TiNbSi4 (space group F222) | PBEsol | conventional cell volume: 338.1 Å³ | number of atoms in the cell: 24
C15 LaRh$_{2}$ (space group Fd$\bar{3}$m, cubic) | r2SCAN0 | conventional cell volume: 438.7 Å³ | number of formula units Z: 8 | volume per atom: 18.28 Å³